Calculated properties

r2SCAN+rVV10 predicts that monoclinic Bi1 Cl1 S2 Sn1 (space group C2/m, no. 12) has an electron band mass of 0.36 mₑ. DFT-r2SCAN predicts that trigonal As1 O6 Sb1 Sr1 (space group P312, no. 149) has an electron band mass of 0.45 mₑ. r2SCAN+rVV10 predicts that monoclinic Ce1 K2 Sc1 Se4 (space group P2/m, no. 10) has an electron band mass of 0.85 mₑ. DFT-r2SCAN predicts that K3CmSb2O6 (space group P-3m1) has an electron band mass of 0.80 mₑ.